Na3Mn2ZrTe6 (space group #12) by DFT-HSE06 -> calculated spin-resolved band gap (one channel) 1.32 eV
SrPt3Rh4O12 (space group #204) by DFT-HSE06 -> calculated spin-resolved band gap (one channel) 0.37 eV
LaMn3Ti4O12 (space group #204) by DFT-HSE06 -> calculated spin-resolved band gap (one channel) 2.52 eV
Mn3SeI7 (space group P3m1) by DFT-HSE06 -> calculated spin-resolved band gap (one channel) 2.94 eV
KBa4F10 (space group I4/m) by DFT-HSE06 -> calculated spin-resolved band gap (one channel) 8.98 eV
TlZnF6 (space group #148) by DFT-HSE06 -> calculated spin-resolved band gap (one channel) 5.23 eV
Rb3Cu2F6 (space group #139) by DFT-HSE06 -> calculated spin-resolved band gap (one channel) 3.91 eV
K2BiCu3F12 (space group #166) by DFT-HSE06 -> calculated spin-resolved band gap (one channel) 5.64 eV
Tl2AgMnBr6 (space group #148) by DFT-HSE06 -> calculated spin-resolved band gap (one channel) 4.18 eV
RbCr3F9 (space group #191) by DFT-HSE06 -> calculated spin-resolved band gap (one channel) 8.83 eV
Rb6NbI12 (space group #148) by DFT-HSE06 -> calculated spin-resolved band gap (one channel) 1.38 eV
Li2MnVSe4 (space group #10) by DFT-HSE06 -> calculated spin-resolved band gap (one channel) 2.00 eV
Ca3MoN3 (space group #176) by DFT-HSE06 -> calculated spin-resolved band gap (one channel) 2.38 eV
ZnMn5S8 (space group F-43m) by DFT-HSE06 -> calculated spin-resolved band gap (one channel) 2.01 eV
BaCuMnS3 (space group Cmcm) by DFT-HSE06 -> calculated spin-resolved band gap (one channel) 2.23 eV
Sb2F13 (space group #2) by DFT-HSE06 -> calculated spin-resolved band gap (one channel) 6.89 eV